Calculated properties

With r2SCAN, we obtain for SnAlPd<sub>5</sub> (space group #123) a plasma energy of 5.14 eV, an rms electron group velocity at E<sub>F</sub> of 8.01 ×10⁵ m/s, a ρ<sub>0</sub> × λ of 15.8 ×10⁻¹⁶ Ω m², a minimum plasma energy ħω_p of 4.88 eV, a maximum Drude plasma frequency of 5.62 eV and a ρ × λ (best axis) of 13.5 ×10⁻¹⁶ Ω m².

With r2SCAN, we obtain for SnNiSe (space group #29) a plasma energy of 1.08 eV, an rms electron group velocity at E<sub>F</sub> of 2.56 ×10⁵ m/s, a ρ<sub>0</sub> × λ of 113 ×10⁻¹⁶ Ω m², a minimum plasma energy ħω_p of 0.84 eV, a maximum Drude plasma frequency of 1.39 eV and a ρ × λ (best axis) of 72.4 ×10⁻¹⁶ Ω m².

With r2SCAN, we obtain for Cu<sub>5</sub>Pd<sub>6</sub>W (space group #65) a plasma energy of 3.59 eV, an rms electron group velocity at E<sub>F</sub> of 3.80 ×10⁵ m/s, a ρ<sub>0</sub> × λ of 16.8 ×10⁻¹⁶ Ω m², a minimum plasma energy ħω_p of 2.61 eV, a maximum Drude plasma frequency of 4.00 eV and a ρ × λ (best axis) of 12.6 ×10⁻¹⁶ Ω m².

With r2SCAN, we obtain for L12 Al<sub>3</sub>Y a plasma energy of 6.06 eV, an rms electron group velocity at E<sub>F</sub> of 10.0 ×10⁵ m/s and a ρ<sub>0</sub> × λ of 14.2 ×10⁻¹⁶ Ω m².